Computed values

Al2WO6 [#162] by DFT-HSE06 => volume of the conventional unit cell 83.42 Å³, number of atoms in the cell 9
VNbO4 [#60] by DFT-PBEsol => volume of the conventional unit cell (24 atoms) 253.6 Å³